Nb5N6 (P63/mcm), interstitial Si; DFT (r2SCAN); interstitial silicon binding energy -1.08 eV; ΔV on adding one Si atom 1.9 Å^3; Δμ_tot of the cell upon incorporation of a single Si atom 0.00 Bohr magnetons